Computed values

G0W0@r2SCAN run on elpasolite YNaRb2F6 [Fm-3m] finished: calculated minimum direct gap minus fundamental gap from G0W0, excluding exciton binding = 0.00 eV